First-principles data

Au3CuS2 (space group I41/amd, No. 141); DFT-r2SCAN; unit-cell volume: 967.1 Å³; number of formula units Z: 8; volume per atom: 20.15 Å³
PuZrF6 (space group Fm-3m); DFT-r2SCAN; conventional cell volume: 707.2 Å³; number of atoms in the cell: 32; volume per atom: 22.10 Å³
Ga2AlAs3 (space group Cm); DFT-PBE; cell volume V: 572.5 Å³; number of formula units Z: 4
MgCu2Ga2S5 (space group Cm); DFT-HSE06; volume of the conventional unit cell: 393.6 Å³; number of atoms in the cell: 20; volume per atom: 19.68 Å³
HfTi2 (space group P-6m2, No. 187); DFT-PBEsol; unit cell volume: 54.27 Å³; number of formula units Z: 1
Ga5AlAs6 (space group C222); r2SCAN0; unit cell volume: 538.8 Å³; number of formula units Z: 2
Th2Se5 (space group Pbcn); DFT-PBE; cell volume V: 693.3 Å³; number of atoms in the cell: 28
GaAl2As3 (space group I-4m2, No. 119); DFT-PBE; unit cell volume (Z = 2): 284.7 Å³; volume per atom: 23.72 Å³
CsSnP (space group P63mc, No. 186); LAK; unit cell volume: 212.8 Å³; number of atoms in the cell: 6; volume per atom: 35.46 Å³
tetragonal rutile SnO2; rigid-ion Morse (force field); volume of the conventional unit cell: 71.81 Å³; number of atoms in the cell: 6; volume per atom: 11.97 Å³
CaMgCu4 (space group F-43m); DFT-r2SCAN; unit cell volume (Z = 4): 371.0 Å³; volume per atom: 15.46 Å³
W4MoN5 (space group P-6m2); MACE-MPA-0 (machine-learned potential); volume of the unit cell: 98.62 Å³; number of atoms in the cell: 10; volume per atom: 9.862 Å³
Ta4W4CuRu (space group Cmmm, No. 65); DFT-r2SCAN; conventional cell volume (20 atoms): 323.3 Å³
MgAgBi (space group Pnma, No. 62); r2SCAN+rVV10; volume of the unit cell: 282.7 Å³; number of formula units Z: 4; volume per atom: 23.56 Å³
Sr2Ti3O8 (space group C2/m, No. 12); DFT-r2SCAN; unit cell volume: 347.9 Å³; number of formula units Z: 2
TaN (space group P63/mmc, No. 194); PET-OMat-S (machine-learned potential); conventional cell volume (4 atoms): 43.66 Å³
MgLaAgSn2 (space group I-4m2, No. 119); DFT-PBEsol; cell volume (Z = 2): 246.6 Å³
Sr2CuAlO4 (space group Fmm2, No. 42); r2SCAN+rVV10; cell volume (Z = 4): 475.2 Å³
Rb2KAs2 (space group C2/c, No. 15); r2SCAN+rVV10; unit cell volume: 726.4 Å³; number of formula units Z: 4; volume per atom: 36.32 Å³
Fe3Co3Pd2 (space group P4mm, No. 99); MACE-MPA-0 (machine-learned potential); conventional cell volume (Z = 1): 101.8 Å³
MgRh2Ge (space group Fm-3m); DFT-r2SCAN; cell volume: 221.6 Å³; number of formula units Z: 4; volume per atom: 13.85 Å³
CdZnS2 (space group P-4m2); optPBE-vdW; conventional cell volume: 92.95 Å³; number of formula units Z: 1
Cu7Au (space group P-6m2, No. 187); EAM (force field); unit cell volume (8 atoms): 100.7 Å³
NbAu (space group P4/mmm, No. 123); MACE-MPA-0 (machine-learned potential); volume of the conventional unit cell (2 atoms): 36.42 Å³